r²SCAN with the coupling to phonons predicts that In3AsSe2 (I4/mmm, no. 139) (spin-orbit: if heavy) has a γ (r2SCAN, with SOC correction if any) of 6.34 mJ/(mol K²).
r²SCAN with the coupling to phonons gives Ca3MgAl8 (R3m, no. 160) a γ (r2SCAN, with SOC correction if any) of 16.59 mJ/(mol K²).
r²SCAN with the coupling to phonons predicts that Ti3InO (Cmcm, no. 63) has a γ (r2SCAN, with SOC correction if any) of 7.96 mJ/(mol K²).
r²SCAN with the coupling to phonons predicts that Nb4CP3 (P6_3/mmc, no. 194) (spin-orbit: if heavy) has a γ (r2SCAN, with SOC correction if any) of 6.44 mJ/(mol K²).
Eliashberg theory (on r²SCAN's linear response, with PBEsol's spin-orbit correction) gives HfTi3N4 (Pm-3m, no. 221) a γ (r2SCAN, with SOC correction if any) of 14.69 mJ/(mol K²), an anisotropic Eliashberg T_c (r2SCAN, with any spin-orbit correction) of 14.4 K, an electron-phonon coupling strength of 0.87, a T_c (isotropic Migdal–Eliashberg) of 13.9 K, a relative spread of the superconducting gap over the Fermi surface (r2SCAN, with any SOC correction) of 34 % and a clean-limit London penetration depth (r2SCAN, with any spin-orbit correction) of 35 nm.
r²SCAN with the coupling to phonons predicts that Ti4NbC3N2 (I4/mmm, no. 139) has a γ (r2SCAN, with SOC correction if any) of 13.58 mJ/(mol K²).
r²SCAN with the coupling to phonons gives Y2Zr2N3 (R-3m, no. 166) (spin-orbit: if heavy) a γ (r2SCAN, with SOC correction if any) of 13.44 mJ/(mol K²).
r²SCAN with the coupling to phonons predicts that YB (Cmcm, no. 63) (spin-orbit: if heavy) has a γ (r2SCAN, with SOC correction if any) of 4.00 mJ/(mol K²).
r²SCAN with the coupling to phonons gives LiAl3B8 (P6/mmm) (spin-orbit: if heavy) a γ (r2SCAN, with SOC correction if any) of 4.63 mJ/(mol K²).
r²SCAN with the coupling to phonons gives SrRhBe (P4/nmm, no. 129) a γ (r2SCAN, with SOC correction if any) of 3.53 mJ/(mol K²).
r²SCAN with the coupling to phonons gives Zr2CO (R-3m, no. 166) (spin-orbit: if heavy) a γ (r2SCAN, with SOC correction if any) of 3.59 mJ/(mol K²).
Eliashberg theory (on r²SCAN's linear response, with PBEsol's spin-orbit correction) gives TiTa6W5 (Immm, no. 71) a γ (r2SCAN, with SOC correction if any) of 31.16 mJ/(mol K²), an anisotropic Eliashberg T_c (r2SCAN, with any spin-orbit correction) of 0.4 K, an electron-phonon coupling strength of 0.409, a superconducting critical temperature T_c (isotropic Migdal–Eliashberg, r2SCAN, with any spin–orbit coupling correction) of 0.4 K, a clean-limit London penetration depth (r2SCAN, with any spin-orbit correction) of 42 nm and a clean-limit coherence length (r2SCAN, with any SOC correction) of 1400 nm.
Eliashberg theory (on r²SCAN's linear response, with PBEsol's spin-orbit correction) gives V2PtC (P6_3/mmc, no. 194) a γ (r2SCAN, with SOC correction if any) of 6.95 mJ/(mol K²), an anisotropic Eliashberg T_c (r2SCAN, with any spin-orbit correction) of 0.0 K, an electron-phonon coupling strength of 0.311, a superconducting critical temperature T_c (isotropic Migdal–Eliashberg, r2SCAN, with any spin–orbit coupling correction) of 0.0 K, a product λ⟨ω²⟩ of EPC constant and mean square phonon frequency in r2SCAN, with any SOC correction of 407 meV² and a logarithmic average phonon frequency ω_log of 24.8 meV.
r²SCAN with the coupling to phonons gives BaGe (Cmcm, no. 63) (spin-orbit: if heavy) a γ (r2SCAN, with SOC correction if any) of 1.38 mJ/(mol K²).
r²SCAN with the coupling to phonons gives ZrNb2Al4 (I4/mmm, no. 139) a γ (r2SCAN, with SOC correction if any) of 2.97 mJ/(mol K²).
r²SCAN with the coupling to phonons gives Mg5B6O2 (R-3m, no. 166) (spin-orbit: if heavy) a γ (r2SCAN, with SOC correction if any) of 6.79 mJ/(mol K²).